First-principles data

When SnFeCo₂O₆ (R3) is calculated with r2SCAN+U, the 298 K rms displacement ⟨u_c²⟩^(1/2) of cobalt atoms is 0.066 Å, the root mean square atomic displacement (Co, ⊥ c, 298 K) is 0.057 Å, the 298 K rms displacement ⟨u_c²⟩^(1/2) of iron atoms is 0.065 Å, the root mean square atomic displacement (Fe, ⊥ c, 298 K) is 0.060 Å, the 298 K rms displacement ⟨u_c²⟩^(1/2) of tin atoms is 0.056 Å and the root mean square atomic displacement (Sn, ⊥ c, 298 K) is 0.055 Å.